At the r2SCAN+rVV10 level, NaInBr4 [P212121] shows an electrons per atom (filled shells, In 5s) of 0.9, a band centre from the valence band top (filled shells, In 5s) of -5.62 eV, an electrons per atom (filled shells, In 5p) of 1.5, an electrons per atom (filled shells, Br 4p) of 5.4 and a band centre from the valence band top (filled shells, Br 4p) of -1.26 eV.
At the r2SCAN+rVV10 level, La2 Mn1 S6 Tl3 [C2/m] shows an electrons per atom (filled shells, Tl 6s) of 1.9, a band centre from the valence band top (filled shells, Tl 6s) of -4.56 eV, an electrons per atom (filled shells, Tl 6p) of 1.0, an electrons per atom (filled shells, La 5d) of 1.7, an electrons per atom (filled shells, La 4f) of 0.2 and a band centre from the valence band top (filled shells, La 4f) of -1.78 eV.
According to r2SCAN, GaZr4N2S [P-6m2] has an electrons per atom (filled shells, Ga 4s) of 1.2, a band centre from the Fermi level (filled shells, Ga 4s) of -6.24 eV, an electrons per atom (filled shells, Ga 4p) of 2.2, a band centre from the Fermi level (filled shells, Ga 4p) of -2.38 eV, an electrons per atom (filled shells, Zr 4d) of 2.7 and a band centre from the Fermi level (filled shells, Zr 4d) of -3.35 eV.
According to r2SCAN, Pd2 V1 [Immm] has an electrons per atom (filled shells, V 3d) of 3.7, a band centre from the Fermi level (filled shells, V 3d) of -1.79 eV, an electrons per atom (filled shells, Pd 4d) of 9.3 and a band centre from the Fermi level (filled shells, Pd 4d) of -3.37 eV.
At the r2SCAN level, N1 Te1 Ti3 [Cmcm] shows an electrons per atom (filled shells, Ti 3d) of 2.9, a band centre from the Fermi level (filled shells, Ti 3d) of -2.10 eV, an electrons per atom (filled shells, N 2p) of 4.2, a band centre from the Fermi level (filled shells, N 2p) of -5.32 eV, an electrons per atom (filled shells, Te 5s) of 1.6 and a band centre from the Fermi level (filled shells, Te 5s) of -13.37 eV.
According to r2SCAN+rVV10, Pt2 S3 Se1 [C2/m] has an electrons per atom (filled shells, Pt 5d) of 8.3, a band centre from the valence band top (filled shells, Pt 5d) of -4.01 eV, an electrons per atom (filled shells, Se 4p) of 4.3, a band centre from the valence band top (filled shells, Se 4p) of -3.24 eV, an electrons per atom (filled shells, S 3p) of 4.4 and a band centre from the valence band top (filled shells, S 3p) of -3.38 eV.
According to r2SCAN, Cr1 Fe1 Mn1 Sb1 [F-43m] has an electrons per atom (filled shells, Sb 5s) of 1.5, a band centre from the Fermi level (filled shells, Sb 5s) of -11.32 eV, an electrons per atom (filled shells, Sb 5p) of 3.8 and a band centre from the Fermi level (filled shells, Sb 5p) of -5.08 eV.
At the r2SCAN level, Al2 Ba1 Mg9 [I4_1/amd] shows an electrons per atom (filled shells, Ba 5p) of 6.0, a band centre from the Fermi level (filled shells, Ba 5p) of -14.14 eV, an electrons per atom (filled shells, Al 3p) of 3.8 and a band centre from the Fermi level (filled shells, Al 3p) of -2.46 eV.
At the r2SCAN level, O6 Pd1 Te1 Zn1 [P-31c] shows an electrons per atom (filled shells, Zn 3d) of 9.9, a band centre from the valence band top (filled shells, Zn 3d) of -4.55 eV, an electrons per atom (filled shells, Pd 4d) of 7.8, a band centre from the valence band top (filled shells, Pd 4d) of -3.81 eV, an electrons per atom (filled shells, Te 5s) of 0.7 and a band centre from the valence band top (filled shells, Te 5s) of -9.72 eV.
At the r2SCAN level, HfZrRu [I4mm] shows an electrons per atom (filled shells, Hf 5d) of 2.9, a band centre from the Fermi level (filled shells, Hf 5d) of -1.91 eV, an electrons per atom (filled shells, Zr 4d) of 3.0, a band centre from the Fermi level (filled shells, Zr 4d) of -1.78 eV, an electrons per atom (filled shells, Ru 4d) of 7.4 and a band centre from the Fermi level (filled shells, Ru 4d) of -2.57 eV.
According to r2SCAN+U, nickel(II) selenate (NiSeO4) [Pmn2_1] has an electrons per atom (filled shells, Ni 3d) of 8.2, a band centre from the valence band top (filled shells, Ni 3d) of -2.42 eV, an electrons per atom (filled shells, Se 4p) of 1.4, a band centre from the valence band top (filled shells, Se 4p) of -5.73 eV, an electrons per atom (filled shells, O 2p) of 4.9 and a band centre from the valence band top (filled shells, O 2p) of -2.70 eV.
According to r2SCAN+rVV10, Ce1 Na2 Pa1 Se4 [P2/m] has an electrons per atom (filled shells, Se 4p) of 4.7 and a band centre from the Fermi level (filled shells, Se 4p) of -3.77 eV.
At the r2SCAN+rVV10 level, Cs3RbK4Br8 [R-3m] shows an electrons per atom (filled shells, Cs 5p) of 6.0, a band centre from the valence band top (filled shells, Cs 5p) of -6.30 eV, an electrons per atom (filled shells, Rb 4p) of 6.0, a band centre from the valence band top (filled shells, Rb 4p) of -8.99 eV, an electrons per atom (filled shells, K 3p) of 6.0 and a band centre from the valence band top (filled shells, K 3p) of -11.44 eV.
According to r2SCAN+U, Cs2 F12 Mg3 Np1 [R-3m] has an electrons per atom (filled shells, Cs 5p) of 6.0, a band centre from the valence band top (filled shells, Cs 5p) of -6.06 eV, an electrons per atom (filled shells, Np 6d) of 1.1, a band centre from the valence band top (filled shells, Np 6d) of -4.38 eV, an electrons per atom (filled shells, Np 5f) of 3.6 and a band centre from the valence band top (filled shells, Np 5f) of -0.81 eV.
According to r2SCAN, Ca1 F6 Sn1 [Fm-3m] has an electrons per atom (filled shells, Sn 5s) of 0.5, a band centre from the valence band top (filled shells, Sn 5s) of -5.03 eV, an electrons per atom (filled shells, Sn 5p) of 0.6, a band centre from the valence band top (filled shells, Sn 5p) of -2.65 eV, an electrons per atom (filled shells, F 2p) of 5.7 and a band centre from the valence band top (filled shells, F 2p) of -1.05 eV.
According to r2SCAN+U, CaCoF5 [P21/c] has an electrons per atom (filled shells, Co 3d) of 6.6, a band centre from the valence band top (filled shells, Co 3d) of -4.26 eV, an electrons per atom (filled shells, F 2p) of 5.7 and a band centre from the valence band top (filled shells, F 2p) of -2.02 eV.
According to r2SCAN, Hf6MnFe5 [Immm] has an electrons per atom (filled shells, Hf 5d) of 3.1, a band centre from the Fermi level (filled shells, Hf 5d) of -2.33 eV, an electrons per atom (filled shells, Mn 3d) of 6.0, a band centre from the Fermi level (filled shells, Mn 3d) of -1.09 eV, an electrons per atom (filled shells, Fe 3d) of 7.0 and a band centre from the Fermi level (filled shells, Fe 3d) of -1.59 eV.
According to r2SCAN, Cu2 Ga1 Ti3 [P4/mmm] has an electrons per atom (filled shells, Ga 4p) of 2.5 and a band centre from the Fermi level (filled shells, Ga 4p) of -3.38 eV.
According to r2SCAN, PtSiP [Pbca] has an electrons per atom (filled shells, Pt 5d) of 8.8, a band centre from the valence band top (filled shells, Pt 5d) of -4.81 eV, an electrons per atom (filled shells, Si 3p) of 2.6, a band centre from the valence band top (filled shells, Si 3p) of -4.50 eV, an electrons per atom (filled shells, P 3p) of 3.6 and a band centre from the valence band top (filled shells, P 3p) of -4.04 eV.
According to r2SCAN, Co1 Hf3 Ni2 [P4/mmm] has an electrons per atom (filled shells, Hf 5d) of 3.2, a band centre from the Fermi level (filled shells, Hf 5d) of -2.72 eV, an electrons per atom (filled shells, Co 3d) of 7.8, a band centre from the Fermi level (filled shells, Co 3d) of -2.56 eV, an electrons per atom (filled shells, Ni 3d) of 8.8 and a band centre from the Fermi level (filled shells, Ni 3d) of -2.37 eV.
According to r2SCAN, Ca4 O9 Ta2 [Pbcn] has an electrons per atom (filled shells, Ta 5d) of 2.4, a band centre from the valence band top (filled shells, Ta 5d) of -3.12 eV, an electrons per atom (filled shells, O 2p) of 5.1 and a band centre from the valence band top (filled shells, O 2p) of -1.71 eV.
According to r2SCAN+rVV10, CaMg5(CO3)(PO4)3(OH) [P-1] has an electrons per atom (filled shells, O 2p) of 5.2 and a band centre from the valence band top (filled shells, O 2p) of -2.81 eV.
According to r2SCAN+rVV10, Na4CP2O7·2H2O [P-4] has an electrons per atom (filled shells, O 2p) of 5.0 and a band centre from the valence band top (filled shells, O 2p) of -3.54 eV.
At the r2SCAN level, Ga2 Ni3 Zn1 [P4/mmm] shows an electrons per atom (filled shells, Ga 4p) of 2.5 and a band centre from the Fermi level (filled shells, Ga 4p) of -4.74 eV.
At the r2SCAN+U level, Br6 Hg1 In2 Np1 [R3] shows an electrons per atom (filled shells, Np 5f) of 3.8, a band centre from the valence band top (filled shells, Np 5f) of -2.00 eV, an electrons per atom (filled shells, Br 4p) of 5.3 and a band centre from the valence band top (filled shells, Br 4p) of -2.42 eV.
According to r2SCAN, Au4 Sc1 Y1 Zn2 [R-3m] has an electrons per atom (filled shells, Zn 3d) of 10 and a band centre from the Fermi level (filled shells, Zn 3d) of -7.56 eV.
According to r2SCAN, Ba1 Ca1 Pt2 Sn2 [P-3m1] has an electrons per atom (filled shells, Ba 5p) of 6.0, a band centre from the Fermi level (filled shells, Ba 5p) of -13.70 eV, an electrons per atom (filled shells, Pt 5d) of 9.2, a band centre from the Fermi level (filled shells, Pt 5d) of -2.93 eV, an electrons per atom (filled shells, Sn 5s) of 1.6 and a band centre from the Fermi level (filled shells, Sn 5s) of -7.42 eV.
At the r2SCAN level, Ca3 Pd4 Y1 [P4/mmm] shows an electrons per atom (filled shells, Y 4d) of 2.0, a band centre from the Fermi level (filled shells, Y 4d) of -2.54 eV, an electrons per atom (filled shells, Pd 4d) of 9.6 and a band centre from the Fermi level (filled shells, Pd 4d) of -2.91 eV.
According to r2SCAN, Au8 Cu2 Mg1 [C2/m] has an electrons per atom (filled shells, Cu 3d) of 9.8, a band centre from the Fermi level (filled shells, Cu 3d) of -2.38 eV, an electrons per atom (filled shells, Au 5d) of 9.8 and a band centre from the Fermi level (filled shells, Au 5d) of -4.59 eV.
At the r2SCAN level, ScRhAgAu [Pmmm] shows an electrons per atom (filled shells, Au 5d) of 9.6 and a band centre from the Fermi level (filled shells, Au 5d) of -5.35 eV.
According to r2SCAN, Au6 Ba2 Cu1 Ga1 [R-3m] has an electrons per atom (filled shells, Ga 4s) of 1.3, a band centre from the Fermi level (filled shells, Ga 4s) of -7.49 eV, an electrons per atom (filled shells, Ga 4p) of 2.9 and a band centre from the Fermi level (filled shells, Ga 4p) of -3.47 eV.
At the r2SCAN level, Au1 Ge3 Sr3 [C2/m] shows an electrons per atom (filled shells, Au 5d) of 9.7, a band centre from the Fermi level (filled shells, Au 5d) of -4.78 eV, an electrons per atom (filled shells, Ge 4s) of 1.6, a band centre from the Fermi level (filled shells, Ge 4s) of -8.26 eV, an electrons per atom (filled shells, Ge 4p) of 3.6 and a band centre from the Fermi level (filled shells, Ge 4p) of -2.09 eV.